Simulation summary

Crystal; Space group; Functional; Remark; Result
ordered Hf₀.₅Ti₀.₅Sb₀.₅P₀.₅; P3̄m1, #164; r²SCAN; -; "free-carrier plasma frequency 2.38 eV; RMS Fermi velocity 3.71 ×10⁵ m/s; ρλ 35.6 ×10⁻¹⁶ Ω m²; minimum plasma frequency 2.03 eV; ħω_p (max) 2.53 eV; figure of merit ρλ along the optimal transport axis 30.9 ×10⁻¹⁶ Ω m²"
Cs₃Fe₂Cl₉; P3̄m1, #164; r2SCAN+U+rVV10; has imaginary modes; "wavenumber of the most imaginary phonon mode -75 cm-1; highest phonon frequency ω_max 334 cm-1"
Sr₂TiBiS₆; R3̄, #148; HSE06; -; theoretical electronic band gap 0.00 eV
MgZr₄; I4/m, #87; r²SCAN; -; interstitial electron count per f.u. 0.06